With r2SCAN+rVV10, we obtain for Pm3̄m HoHg (100) grown on Pm3̄m TbHg (100), fit 4 a work of separation of 2.95 J/m², a shortest distance across of 3.18 Å and a contact potential of -0.949 eV.
Calculations on I4̄2d MgGeP₂ (110) grown on P3̄m1 ZrS₂ (0001) with r2SCAN+rVV10 yield a work of separation of 0.261 J/m², a shortest distance across of 2.82 Å and an interface dipole of -0.182 eV.